Calculated properties

r2SCAN+DMFT at 600 K predicts that AgSnF<sub>6</sub> in P-1, no. 2 has a share of a single magnetic ion species in the poorer gap edge's states by dynamical mean field theory (DMFT) of 68 %.